DFT results

YSrBaSbO6 (space group I-4, tetragonal) / PET-OMAD-S (machine-learned potential) / unit cell volume 288.6 Å³ / number of formula units Z 2
AlCsSbCl7 (space group P3m1, trigonal) / DFT (PBE) / unit cell volume (Z = 1) 383.1 Å³
InAl3Sb4 (space group P-43m, cubic) / DFT (PBE) / unit-cell volume 253.2 Å³ / number of formula units Z 1
MgHgTe2 (space group P4/mmm) / PET-MAD-S 1.6 (machine-learned potential) / unit cell volume 110.3 Å³ / number of atoms in the cell 4 / volume per atom 27.58 Å³
MoRuV6 (space group P4/mmm, tetragonal) / r2SCAN meta-GGA / volume of the conventional unit cell 107.5 Å³ / number of atoms in the cell 8
CdAg2SiSe4 (space group Ama2, orthorhombic) / DFT (PBEsol) / volume of the unit cell 800.6 Å³ / number of atoms in the cell 32
Pd4LaSb2 (space group P42/mnm, tetragonal) / r2SCAN meta-GGA / conventional cell volume (14 atoms) 279.7 Å³ / volume per atom 19.98 Å³
demicheleite-(Cl) (bismuth sulfochloride) (space group Pnma, orthorhombic) / HSE06 hybrid DFT / unit cell volume 339.6 Å³ / number of formula units Z 4 / volume per atom 28.30 Å³
Zr2Hf2S7Se (space group P3m1, trigonal) / MACE-MPA-0+D3(BJ) (machine-learned potential) / volume of the unit cell 266.0 Å³ / number of formula units Z 1
Zn2BVAs4 (space group I-4) / PET-MAD-S 1.6 (machine-learned potential) / unit cell volume 315.2 Å³ / number of formula units Z 2
TiAl2SrO6 (space group Imm2, orthorhombic) / rigid-ion Morse (force field) / unit cell volume (20 atoms) 209.0 Å³ / volume per atom 10.45 Å³
Ge3Si3C4 (space group R3m, rhombohedral) / DFT (PBEsol) / unit cell volume (hexagonal axes) 384.2 Å³ / number of atoms in the cell 30